* Ge5 Si1 W3 (Fmm2, #42): SevenNet-l3i5 (machine-learned potential) unit cell volume (Z = 4) 542.9 Å³
* Ca1 Mg1 Si1 (F-43m, #216): HSE12s volume of the conventional unit cell 306.1 Å³, number of formula units Z 4
* B1 N1 (Imm2, #44): r2SCAN unit cell volume 579.2 Å³, number of formula units Z 18, volume per atom 16.09 Å³
* VRuSi (F-43m): PET-OMat-S (machine-learned potential) unit cell volume 186.3 Å³, number of formula units Z 4
* As4 Ga4 Hg1 S1 (R3m, #160): r2SCAN volume of the unit cell (hexagonal axes, Z = 3) 699.4 Å³
* Cl6 Mn2 Mo1 (Pnnm, #58): r²SCAN+U unit cell volume 432.4 Å³, number of formula units Z 2
* MgTiAgTl (F-43m): PET-OMat-S (machine-learned potential) volume of the unit cell (Z = 4) 314.6 Å³
* Cr2 Mg1 Pd5 Pt4 (P4/mmm, #123): r2SCAN unit cell volume 179.3 Å³, number of formula units Z 1
* C2 Hf3 Pb2 (C2/m, #12): r2SCAN cell volume V (Z = 2) 262.5 Å³
* O4 Si1 Sn1 (Pmn21, #31): rigid-ion Morse (force field) volume of the conventional unit cell (12 atoms) 121.5 Å³
* Nb2 S4 Ti1 (C2/m, #12): r2SCAN unit-cell volume 247.1 Å³, number of formula units Z 2, volume per atom 17.65 Å³
* Ca2 Cu2 Sn1 (Cmmm, #65): r2SCAN (remark: doubtful: it relaxed to a cell whose proportions differ from the given one's by over 8%) cell volume 223.0 Å³, number of formula units Z 2, volume per atom 22.30 Å³
* CrCo2Al (Fm-3m): PBEsol conventional cell volume 180.3 Å³, number of atoms in the cell 16
* B2 Mn1 Mo2 (P4/mbm, #127): r2SCAN volume of the conventional unit cell 106.6 Å³, number of atoms in the cell 10
* Mo1 Re2 Ti1 (Fm-3m, #225): r2SCAN conventional cell volume (16 atoms) 240.8 Å³
* Pt1 Rh1 Y2 (P4/mmm, #123): r2SCAN conventional cell volume (4 atoms) 82.12 Å³
* Mn2 N16 Th1 U7 (P4mm, #99): r2SCAN unit cell volume 320.8 Å³, number of atoms in the cell 26, volume per atom 12.34 Å³
* S3 W1 (P4/ncc, #130): r²SCAN+D3(BJ) unit cell volume (16 atoms) 382.7 Å³
* Mo4 Ta1 (I4/mmm, #139): rev-vdW-DF2 volume of the unit cell (10 atoms) 160.2 Å³
* Hf1 Mg2 Se4 (Imma, #74): r2SCAN conventional cell volume 693.3 Å³, number of formula units Z 4
* alpha-Sn (Fd-3m): PBE volume of the conventional unit cell 294.5 Å³, number of atoms in the cell 8
* ZnCdGaNO2 (P21): HSE06 unit-cell volume 156.9 Å³, number of formula units Z 2, volume per atom 13.08 Å³
* Mo2 S8 Sn1 Ti1 (P2/m, #10): HSE06+D3(BJ) unit-cell volume (Z = 1) 227.0 Å³
* Pb1 S1 Se1 Sn1 (Pmm2, #25): PBE unit cell volume 112.5 Å³, number of formula units Z 1
* Ag2HgSbTe4 (I-42m): r²SCAN+SOC volume of the conventional unit cell 555.8 Å³, number of formula units Z 2, volume per atom 34.74 Å³
* DyScGa6 (Fm-3m): BEEF-vdW unit cell volume (32 atoms) 602.2 Å³
* Cr2VN3 (R-3m): PBE unit cell volume (hexagonal axes) 148.9 Å³, number of formula units Z 3, volume per atom 8.270 Å³
* Al2InGaSb4 (P-42m): r2SCAN cell volume 245.6 Å³, number of atoms in the cell 8
* Ba2 Mn1 O6 V1 (P4/mmm, #123): PBEsol cell volume V (10 atoms) 118.3 Å³
* Ba8 Hf6 O19 (P4/mmm, #123): r2SCAN conventional cell volume 533.9 Å³, number of atoms in the cell 33
* Cd3 Mg1 Se1 Te3 (Cm, #8): PET-OMAD-S+D3(BJ) (machine-learned potential) unit cell volume 498.4 Å³, number of formula units Z 2, volume per atom 31.15 Å³
* Ca4 O19 Ta6 (I23, #197): HSE06 cell volume 796.9 Å³, number of atoms in the cell 58